Task: estimate the PBEsol+D3(BJ) result for AlP [P42/mnm].
Answer: volume of the conventional unit cell 168.0 Å³ and number of formula units Z 4

Task: estimate the DFT-LDA result for In4Se3S [No. 8].
Answer: volume of the conventional unit cell 434.2 Å³ and number of formula units Z 2

Q: What does MACE-MPA-0 (machine-learned potential) give for CuCrTiSe4 [No. 46] (remark: doubtful)?
A: The volume of the conventional unit cell is 580.6 Å³ and the number of atoms in the cell is 28.

Task: estimate the MACE-MPA-0 (machine-learned potential) result for RuRhCo2 [No. 123].
Answer: volume of the conventional unit cell (4 atoms) 50.38 Å³

Task: estimate the r²SCAN result for SrAg3F6 [No. 65].
Answer: volume of the conventional unit cell (20 atoms) 337.0 Å³ and volume per atom 16.85 Å³

Q: What does GGA-PBEsol give for MoP2 [No. 191]?
A: The volume of the conventional unit cell (Z = 1) is 40.58 Å³ and the volume per atom is 13.53 Å³.

Task: estimate the HSE result for Au4Ag3 [No. 139].
Answer: volume of the conventional unit cell 246.5 Å³ and number of atoms in the cell 14

Task: estimate the GGA-PBE result for CdV2O6 [No. 12].
Answer: volume of the conventional unit cell 271.0 Å³ and number of formula units Z 2

Task: estimate the GGA-PBEsol result for Cu3SbTe4 [No. 221].
Answer: volume of the conventional unit cell (8 atoms) 183.5 Å³

Q: What does PET-OMat-S (machine-learned potential) give for Sr2Ca2SiGe3N4 [No. 6]?
A: The volume of the conventional unit cell is 206.7 Å³, the number of atoms in the cell is 12 and the volume per atom is 17.23 Å³.

Task: estimate the PET-OMat-S (machine-learned potential) result for GaAl2P2As [No. 156].
Answer: volume of the conventional unit cell 130.4 Å³ and number of atoms in the cell 6

Task: estimate the revPBE result for merenskyite (PdTe2).
Answer: volume of the conventional unit cell (Z = 1) 78.74 Å³

Q: What does r²SCAN give for CrMn4Ru [No. 5]?
A: The volume of the conventional unit cell is 167.4 Å³ and the number of atoms in the cell is 12.

Task: estimate the rigid-ion Morse (force field) result for ordered Sn0.75Ge0.25O2 [No. 10].
Answer: volume of the conventional unit cell 135.6 Å³, number of atoms in the cell 12 and volume per atom 11.30 Å³

Task: estimate the DFT-LDA result for TiZrGe2 [P-6m2].
Answer: volume of the conventional unit cell 68.39 Å³ and number of formula units Z 1

Task: estimate the r2SCAN+rVV10 result for Li2PbPuCl8 [No. 2].
Answer: volume of the conventional unit cell (Z = 1) 321.8 Å³

Task: estimate the PBE+U result for SrCr2P2O10 [Fddd].
Answer: volume of the conventional unit cell (Z = 8) 1394 Å³ and volume per atom 11.62 Å³

Q: What does PET-OMat-S (machine-learned potential) give for FeCo2NiB2 [No. 42]?
A: The volume of the conventional unit cell is 211.0 Å³ and the number of formula units Z is 4.

Q: What does WC give for CaGeTeSe [P2/m]?
A: The volume of the conventional unit cell (Z = 2) is 211.3 Å³.

Q: What does r2SCAN+U give for MnF3 [Fm-3m]?
A: The volume of the conventional unit cell is 456.0 Å³ and the number of formula units Z is 8.

Task: estimate the PET-OMat-S (machine-learned potential) result for Zr2SnGe [No. 26].
Answer: volume of the conventional unit cell 169.6 Å³ and number of formula units Z 2

Task: estimate the r²SCAN result for BaZn2Si2O7 [Cmcm].
Answer: volume of the conventional unit cell 673.0 Å³ and number of formula units Z 4

Task: estimate the r²SCAN result for Ca3Ag8 [No. 12].
Answer: volume of the conventional unit cell (22 atoms) 487.1 Å³ and volume per atom 22.14 Å³

Task: estimate the PW91 result for PbSi9 [No. 119].
Answer: volume of the conventional unit cell 449.5 Å³ and number of formula units Z 2